[r²SCAN+rVV10] cubic lutetium monosulfide (100)/cubic scandium monosulfide (100) stack: interface separation energy = 1.60 J m⁻², shortest nearest-neighbour distance across the interface = 2.64 angstrom, CPD = -0.280 eV
[DFT (r2SCAN)] CoTi2WN5 in Pm, no spin: formation enthalpy = -0.91 eV/atom
[r²SCAN+rVV10] SrInAlS4 in Cmcm: 5s orbital population per In atom (occupied states) = 0.9, band center ε_5s − E_VBM of occupied In states = -6.17 eV, 5p orbital population per In atom (occupied states) = 1.5, 3p orbital population per Al atom (occupied states) = 1.6, 3p orbital population per S atom (occupied states) = 4.9, band center ε_3p − E_VBM of occupied S states = -2.11 eV
[hybrid DFT (HSE06)] RuSi4P4 in P1, triclinic, O substitutional on P (OP), site 1a: 0.77 0.64 0.56 (remark: further charges may be stable): (+/-) defect level above the top of the valence band = 1.44 eV, (+/-) defect level below the bottom of the conduction band = 0.80 eV, (-/2-) defect level above the top of the valence band = 2.22 eV, (-/2-) defect level below the bottom of the conduction band = 0.02 eV
[DFT-PBEsol] ordered Hg0.25Zn0.75S in R3m, rhombohedral: lowest q = 0 optical phonon frequency ν_opt (minus sign if imaginary) = 29.22 cm^-1
[DFT (r2SCAN)] CaLa2Ir in R-3m, rhombohedral: cell volume per atom = 38.1 Å³ per atom
[r²SCAN+SOC] HfPtSi in Pnma, orthorhombic, p-type transport (remark: The undoped crystal's own electrons and holes change the coefficient by 10 μV/K or more up to 10²⁰ per cm³ at 300 K, up to 10²¹ at 600 K and up to 10²¹ at 900 K, and the second set's often at heavier doping and lower temperature too. Those values, of which some even have their sign reversed, hang on the overlap, and on giving electrons and holes the same relaxation time. HSE06 gives these bands no gap): absolute Seebeck coefficient S(T = 900 K) at doping level N = 1e+18 cm⁻³ = -19 uV/K, absolute Seebeck coefficient S(T = 900 K) at doping level N = 1e+19 cm⁻³ = -18 uV/K, absolute Seebeck coefficient S(T = 900 K) at doping level N = 1e+20 cm⁻³ = -7 uV/K, absolute Seebeck coefficient S(T = 900 K) at doping level N = 1e+21 cm⁻³ = 58 uV/K
[DFT-PBEsol] Au3Ag7 in C2/m: cell volume per atom = 16.7 Å³ per atom